When a slab of Ge(111) (surface site fractions ⅔ P and ⅓ Cl, lattice strain +2.5%) is calculated with LDA, the grafting energy (ΔE$_{graft}$) is 0.448 eV per site, the ionisation potential I$_{p}$ is 5.89 eV and the electron affinity χ$_{s}$ is 5.89 eV.